Simulation summary

ordered Rb$_{0.5}$K$_{0.5}$InTe$_{2}$ (I422); r2SCAN+rVV10; electron effective mass in the ab plane: 0.34 m_e; effective electron mass in the c direction: 0.27 m_e
SrSnCl$_{4}$ (I$\bar{4}$m2); r2SCAN+rVV10; electron effective mass in the ab plane: 0.33 m_e; effective electron mass in the c direction: 12 m_e